At the r²SCAN level, MnTi$_8$Si$_2$ (Immm) shows a Ti 3d partial density of states at the Fermi level per eV per Ti atom of 0.77, a Mn 3d partial density of states at the Fermi level per eV per Mn atom of 0.43 and a Si 3p partial density of states at the Fermi level per eV per Si atom of 0.11.
At the r²SCAN level, PdCu7 (Fm-3m) shows a Pd 4d partial density of states at the Fermi level per eV per Pd atom of 0.17 and a Cu 3d partial density of states at the Fermi level per eV per Cu atom of 0.093.
At the r2SCAN+rVV10 level, Ba$_2$Sb (I4/mmm) shows a Ba 5d partial density of states at the Fermi level per eV per Ba atom of 0.56, a Sb 5s partial density of states at the Fermi level per eV per Sb atom of 0.007 and a Sb 5p partial density of states at the Fermi level per eV per Sb atom of 0.043.
At the r²SCAN level, AuBa$_3$Si$_2$ (P2$_1$/c) shows a Ba 5d partial density of states at the Fermi level per eV per Ba atom of 0.65, an Au 5d partial density of states at the Fermi level per eV per Au atom of 0.049 and a Si 3p partial density of states at the Fermi level per eV per Si atom of 0.19.
At the r²SCAN level, YPd2In2 (P4/nmm) shows an Y 4d partial density of states at the Fermi level per eV per Y atom of 0.87, a Pd 4d partial density of states at the Fermi level per eV per Pd atom of 0.21, an In 5s partial density of states at the Fermi level per eV per In atom of 0.046 and an In 5p partial density of states at the Fermi level per eV per In atom of 0.52.
According to r²SCAN, DyCo3Ga2 (P6/mmm) has a Dy 5d partial density of states at the Fermi level per eV per Dy atom of 0.36, a Co 3d partial density of states at the Fermi level per eV per Co atom of 0.71, a Ga 4s partial density of states at the Fermi level per eV per Ga atom of 0.020 and a Ga 4p partial density of states at the Fermi level per eV per Ga atom of 0.24.
According to r²SCAN, Y3Pt3Zn (Cmcm) has an Y 4d partial density of states at the Fermi level per eV per Y atom of 0.74, a Pt 5d partial density of states at the Fermi level per eV per Pt atom of 0.17 and a Zn 3d partial density of states at the Fermi level per eV per Zn atom of 0.008.
According to r²SCAN, ZnCaSr$_3$ (C2/m) has a Sr 4d partial density of states at the Fermi level per eV per Sr atom of 0.78, a Ca 3d partial density of states at the Fermi level per eV per Ca atom of 0.53 and a Zn 3d partial density of states at the Fermi level per eV per Zn atom of 0.005.
At the r²SCAN level, Y6Mg23Zn (Fm-3m) shows an Y 4d partial density of states at the Fermi level per eV per Y atom of 1.63 and a Zn 3d partial density of states at the Fermi level per eV per Zn atom of 0.019.
At the r²SCAN level, Pd$_4$Sr$_2$GeP$_3$ (P$\bar{4}$m2) shows a Sr 4d partial density of states at the Fermi level per eV per Sr atom of 0.37, a Pd 4d partial density of states at the Fermi level per eV per Pd atom of 0.44, a Ge 4s partial density of states at the Fermi level per eV per Ge atom of 0.14, a Ge 4p partial density of states at the Fermi level per eV per Ge atom of 0.36 and a P 3p partial density of states at the Fermi level per eV per P atom of 0.64.
At the r²SCAN level, Ag$_2$RuSc$_3$ (P4/mmm) shows a Sc 3d partial density of states at the Fermi level per eV per Sc atom of 0.66, a Ru 4d partial density of states at the Fermi level per eV per Ru atom of 0.21 and an Ag 4d partial density of states at the Fermi level per eV per Ag atom of 0.062.
According to r²SCAN, Pt$_2$Ru$_3$ (C2/m) has a Ru 4d partial density of states at the Fermi level per eV per Ru atom of 1.25 and a Pt 5d partial density of states at the Fermi level per eV per Pt atom of 0.64.
At the r2SCAN+rVV10 level, SiSe$_2$F$_5$ (C2/m) shows a Si 3p partial density of states at the Fermi level per eV per Si atom of 0.001, a Se 4p partial density of states at the Fermi level per eV per Se atom of 0.41 and a F 2p partial density of states at the Fermi level per eV per F atom of 0.007.
According to r2SCAN+U, K5Np2F12 (P-1) has a Np 6d partial density of states at the Fermi level per eV per Np atom of 0.042, a Np 5f partial density of states at the Fermi level per eV per Np atom of 4.06 and a F 2p partial density of states at the Fermi level per eV per F atom of 0.042.
At the r2SCAN+U level, Cu$_2$AgBaF$_8$ (I$\bar{4}$) shows an Ag 4d partial density of states at the Fermi level per eV per Ag atom of 1.50, a Ba 5d partial density of states at the Fermi level per eV per Ba atom of 0.011, a Cu 3d partial density of states at the Fermi level per eV per Cu atom of 0.34 and a F 2p partial density of states at the Fermi level per eV per F atom of 0.24.
According to r²SCAN, Ca7Sn3N2 (Cmmm) has a Ca 3d partial density of states at the Fermi level per eV per Ca atom of 0.040, a Sn 5s partial density of states at the Fermi level per eV per Sn atom of 0.029, a Sn 5p partial density of states at the Fermi level per eV per Sn atom of 0.14 and a N 2p partial density of states at the Fermi level per eV per N atom of 0.024.